Compound; Symmetry; Case; Method; Result
chalcopyrite CuGaTe2; I-42d; interstitial H; the study of a defect in DD-RSH-CAM (with r2SCAN's lattice and size correction); "depth of the defect donor level below the conduction band edge (DD-RSH-CAM functional) 1.07 eV; DD-RSH-CAM acceptor ionisation energy of the defect, measured from the valence band edge 0.75 eV; depth of the deepest CTL from the closest band edge (DD-RSH-CAM functional) 0.75 eV; E_f(H_i⁺) at the VBM (DD-RSH-CAM, relative to H2 gas) 1.44 eV"
GaSiSe; R-3m, no. 166; Si_Ga center; the study of a defect in DD-RSH-CAM (with r2SCAN+rVV10's lattice and size correction); "depth of the defect donor level below the conduction band edge (DD-RSH-CAM functional) 0.43 eV; DD-RSH-CAM acceptor ionisation energy of the defect, measured from the valence band edge 1.41 eV; depth of the deepest CTL from the closest band edge (DD-RSH-CAM functional) 0.43 eV"